ordered PdS0.5Se0.5 (P-4m2, #115) by DFT-PBEsol -> unit cell volume (4 atoms) 79.31 Å³
LiBa4Pu3O12 (C2/m, #12) by r²SCAN+U -> unit cell volume 647.2 Å³, number of atoms in the cell 40